Crystal, Symmetry, System, Method, Remark, Result, measured
Na2HgZnBr6, R32, -, r2SCAN+rVV10, -, conduction-band effective mass 0.55 m₀, -
beryllium aluminium oxide (BeAl2O4), Fd-3m, temperature: 300, "Boltzmann equation in PET-MAD, on a structure that the potential relaxed and DFT didn't", -, "direction-averaged lattice thermal conductivity at room temperature from the phonon BTE with a machine-learning interatomic potential 41.64 W m⁻¹ K⁻¹; maximum directional lattice thermal conductivity κ_lat at room temperature (BTE with MLIP force constants) 41.64 W m⁻¹ K⁻¹; lowest directional lattice thermal conductivity at room temperature from the Boltzmann transport equation with a machine-learning interatomic potential 41.64 W m⁻¹ K⁻¹; lattice thermal conductivity anisotropy ratio κ_max/κ_min at room temperature (BTE, machine-learned potential) 1.00; MLIP-BTE average κ_lat at room temperature with no isotope scattering 41.74 W m⁻¹ K⁻¹; mean relative phonon linewidth at room temperature (BTE, machine-learning potential) 0.49 %", "BeAl2O4 (Pnma): thermal conductivity 23 W/(m K) (single crystal, undoped)"
Ti4Zn3Al2, C2/m, -, r2SCAN meta-GGA, -, Fermi-level DOS projected onto Ti 3d orbitals (per eV per Ti atom) 0.81; Fermi-level DOS projected onto Zn 3d orbitals (per eV per Zn atom) 0.015; Fermi-level DOS projected onto Al 3p orbitals (per eV per Al atom) 0.19, -
amorphous Te54Ge23Sb23, -, -, r2SCAN+rVV10, a learned potential made the glass, "constant-volume specific heat (harmonic approximation, 100 K) 0.180 J/g·K; constant-volume specific heat (harmonic approximation, 150 K) 0.200 J/g·K; constant-volume specific heat (harmonic approximation, 200 K) 0.208 J/g·K; constant-volume specific heat (harmonic approximation, 250 K) 0.212 J/g·K; constant-volume specific heat (harmonic approximation, 300 K) 0.214 J/g·K; constant-volume specific heat (harmonic approximation, 400 K) 0.216 J/g·K", -
Mg6Ga3Si2Ge, C2, -2.4% biaxial (001) strain at constant perpendicular cell length, DFT (PBEsol), -, lowest zone-center optical phonon frequency (negative if imaginary) 77.58 cm^-1, -
Cu2GaAlS4, I-4, "(110) surface, ending in CuAlS2 over CuGaS2, from the bulk band edges", HSE06 hybrid DFT, -, CBM depth below vacuum 3.61 eV, -
La8SnBi4Te3, R-3m, -, r2SCAN+rVV10, -, reflectivity at 450 nm 36 %; reflectivity at 550 nm 35 %; reflectivity at 633 nm 35 %; reflectivity at 650 nm 34 %, -
W3Co2Al, P-1, -, r2SCAN meta-GGA, -, volume 13.6 Å3/atom, -
Ca4NiCo3Si8O24, P1, -, r2SCAN+U, -, heat of formation -2.88 eV per atom, -
Ni2SbTe, P-6m2, -, r2SCAN meta-GGA, -, ρ_calc 8.59 g/cm3; signed distance to the hull of all other phases (positive above) 42 meV/atom; cohesive energy per atom 3.71 eV per atom; density of states at the Fermi level 0.59 per eV per atom, -
SrCaCuGeSi2, Fmmm, "(1 1 1) surface plane, terminated by CuSi over SrCa", r2SCAN meta-GGA, -, surface energy σ 0.96 J/m², -
Ba3Bi2O6, P-1, -, r2SCAN shifted to the HSE06 gap, -, long-wavelength refractive index 2.02; high-frequency relative permittivity 4.07; real refractive index (589 nm) 2.08; long-wavelength Δn 0.060; Δn(589 nm) 0.069; V-number 21, -
amorphous GeO2-TiO2-Nb2O5 (molar ratio 43.8:37.9:18.3), -, -, r2SCAN meta-GGA, a learned potential made the glass, DC dielectric constant 14.103, -
Ti2TaSi6, C222, -, r2SCAN meta-GGA, -, calculated E_gap with SO coupling 0.00 eV, -
NaVSi2O6, C2/c, -, HSE06 hybrid DFT, -, high-frequency relative permittivity 3.07; index of refraction 1.75; refractive index anisotropy (Δn) 0.054; sub-bandgap reflectance 0.075; electronic polarizability volume 10.4 Å³ per formula unit, -
K2Ag2Au, Immm, -, r2SCAN meta-GGA, -, "plasma frequency ωp 4.04 eV; root mean square (RMS) electron velocity on the Fermi surface 8.71 ×10⁵ m/s; figure of merit ρ0λ 27.0 ×10⁻¹⁶ Ω m²; ωp,min 2.87 eV; ωp,max 4.69 eV; ρ0λ along the best axis 22.4 ×10⁻¹⁶ Ω m²", -
hexagonal Zn(0001)/monoclinic La2SiO5(010) stack, -, -, r2SCAN+rVV10 with HSE06 band edges, this method failed a lab check: a barrier's change between two metals on one substrate, Schottky barrier Φn 2.45 eV; Schottky barrier Φp 3.80 eV, -
wurtz-stannite Ag2ZnSiS4, -, P dopant on a Si site, r2SCAN with HSE06 band edges, -, FWHM at room temperature of the luminescence from hole capture by a centre of charge -1 0.50 eV, -
V5Ru6Ga, Cmmm, -, r2SCAN meta-GGA, -, Fermi-level DOS projected onto V 3d orbitals (per eV per V atom) 1.13; Fermi-level DOS projected onto Ru 4d orbitals (per eV per Ru atom) 0.39; Fermi-level DOS projected onto Ga 4s orbitals (per eV per Ga atom) 0.019; Fermi-level DOS projected onto Ga 4p orbitals (per eV per Ga atom) 0.085, -
LiPbMoF6, P-31c, -, HSE06 hybrid DFT, -, calculated band-gap energy 3.81 eV, -
LiYP4O12, C2/c, -, HSE06 hybrid DFT, -, high-frequency relative permittivity 2.54; index of refraction 1.59; refractive index anisotropy (Δn) 0.021; sub-bandgap reflectance 0.053; electronic polarizability volume 17.9 Å³ per formula unit, -
CaRhSn2, Cmcm, (010) surface, r2SCAN meta-GGA, -, electron work function 2.98 eV, -
Y4PtZn2Al, R-3m, "(11-20) surface plane, 7.5 Å thick film", PET-MAD-S 1.6 (machine-learned potential), -, surface energy σ 1.13 J/m², -
CaIrGe2, Cmcm, -, r2SCAN meta-GGA, -, Ir 5d electron count per atom (filled states) 8.2; centre of gravity of the occupied Ir 5d states with respect to the Fermi energy -3.10 eV; Ge 4s electron count per atom (filled states) 1.5; centre of gravity of the occupied Ge 4s states with respect to the Fermi energy -8.82 eV; Ge 4p electron count per atom (filled states) 3.0; centre of gravity of the occupied Ge 4p states with respect to the Fermi energy -3.46 eV, -